DFT-HSE06 gives Ca3Fe2O7 in Cmc21 a calculated Eg (one spin channel) of 2.55 eV. DFT-HSE06 gives Tl₃Cu₂CrF₉ in C2/m a calculated Eg (one spin channel) of 4.09 eV. DFT-HSE06 predicts that Am3AsSe2 in Immm has a calculated Eg (one spin channel) of 1.72 eV. DFT-HSE06 gives Ce6PaO12 in R-3 a calculated Eg (one spin channel) of 5.33 eV. DFT-HSE06 predicts that LiCrH₄ in I4₁/amd has a calculated Eg (one spin channel) of 0.68 eV. DFT-HSE06 gives EuAgP in P6₃/mmc a calculated Eg (one spin channel) of 1.03 eV. DFT-HSE06 gives NaMnI4 in C2/m a calculated Eg (one spin channel) of 3.21 eV.